Computed values

BaF₆Pb (space group R3̄), free holes; r²SCAN+SOC (remark: The holes are so heavy that they may hop rather than move in bands, which the calculation assumes); Seebeck coefficient at 300 K (doping 1e+18 per cm³) 862 μV/K; Seebeck coefficient at 300 K (doping 1e+19 per cm³) 664 μV/K; Seebeck coefficient at 300 K (doping 1e+20 per cm³) 466 μV/K; Seebeck coefficient at 300 K (doping 1e+21 per cm³) 269 μV/K